1. MoBr2Cl3 (P-1): HSE06 hybrid DFT calculated least direct gap 1.12 eV
2. Bi2B9S9 (P-1): HSE06 hybrid DFT calculated least direct gap 0.69 eV